Simulation summary

compound & symmetry & method & remark & net moment [μB per formula unit] \\
\hline
Sr7Sn23Sb2O32 & P1 & HSEsol & - & 0.00 \\
Cs$_{2}$Fe$_{4}$PSb$_{3}$ & Amm2, orthorhombic & HISS & another spin order may be lower & 12.29 \\
As$_{4}$BaGe$_{2}$Rh$_{2}$ & P$\bar{1}$, triclinic & DFT (r2SCAN) & - & 0.00 \\
AuEuMg$_{2}$ & Cmcm, orthorhombic & DFT (r2SCAN) & another spin order may be lower & 7.24 \\
ScTe & P-6m2 & DFT (r2SCAN) & - & 0.87 \\
ScVW2B6 & Amm2 & DFT (r2SCAN) & - & 0.00 \\
TiMnFe2Ir2Al2 & P-4m2 & DFT (PBEsol) & another spin order may be lower & 3.09 \\
NaCaAuHgAs2 & P21/m & DFT (r2SCAN) & - & 0.00 \\